First-principles data

- Ca4Ir2NiPtN4 [Fmmm]: r2SCAN meta-GGA ΔHf -0.80 eV/atom
- C12H26N2O10 [P-1]: r2SCAN+rVV10 compression modulus 21 GPa
- SnGeSe2 [Pmn21]: r2SCAN+rVV10 ⟨q_Bader⟩(Sn) 0.90 e, ⟨q_Bader⟩(Ge) 0.66 e, ⟨q_Bader⟩(Se) -0.78 e
- monoclinic Cu3In2GaSe6 [C2], fluorine incorporated on the selenium sublattice, Wyckoff 4c, x = 0.23, y = 0.38, z = 0.49, in the chemical potential limit that most favors the defect: r2SCAN with HSE06 band edges (remark: further charges may be stable) formation energy at the VBM for charge state +1 0.73 eV, formation energy at the VBM for charge state -1 2.48 eV
- hexagonal TaNb2CN2 [P-6m2], chlorine incorporated on the nitrogen sublattice (next to 3 Nb and 3 Ta), 1 of 16 replaced: HSE06 hybrid DFT ΔE_sub 5.68 eV
- monoclinic Cu4OI2 [C2/m]: r2SCAN+rVV10 magnetization M 0.00 Bohr magnetons per atom
- orthorhombic strontium orthostannate [Cmce], under biaxial strain of -3% in the (100) plane: r2SCAN meta-GGA atomic volume 14.3 Å3/atom
- Ac3AuO6 [P2/m]: r2SCAN shifted to the HSE06 gap long-wavelength index of refraction 2.09, electronic part of the relative permittivity (εel) 4.38, index of refraction n for 589 nm light 2.15, birefringence in the long-wavelength limit 0.202, birefringence at 589 nm 0.237, Abbe's number 26
- Sr3MoO6 [R-3], (01-12) surface: r2SCAN meta-GGA specific surface energy 0.88 J/m2
- zinc telluride, zirconium incorporated on the zinc sublattice, Δμ at the growth limit of lowest defect ΔHf: r2SCAN+rVV10 with HSE06 band edges (remark: further charges may be stable) midgap formation energy 2.16 eV
- Cu2NiF9 [C2]: r2SCAN+U distance to the convex hull 58 meV atom⁻¹, density ρ 3.79 g cm⁻³
- cubic Lu3SnC [Pm-3m], (110) face: r2SCAN+rVV10 specific surface energy 1.71 J/m2
- monoclinic La6BiAs2S3 [C2/m]: r2SCAN+rVV10 absorption cross section per unit volume of a small sphere in water from 400 to 700 nm 11 μm²/μm³, absorption cross section per unit volume of a small sphere in water from 700 to 1350 nm 18 μm²/μm³
- tetragonal TlSn2Br5 [I4/mcm], (001) face: r2SCAN meta-GGA specific surface energy 0.11 J/m2
- cubic La3YO6 [Ia-3]: r2SCAN meta-GGA Raman shift Δν̃ of the most intense peak 309 cm⁻¹, percentage share of the strongest Raman line in the spectrum's area 48, scattering efficiency of the strongest Raman line 240 ×10⁻⁹ per cm per sr, Raman efficiency (total) 500 ×10⁻⁹ per cm per sr, mean optical dielectric constant 3.96
- tetragonal Li5MgIn2 [I4/mmm]: r2SCAN meta-GGA compression modulus 28 GPa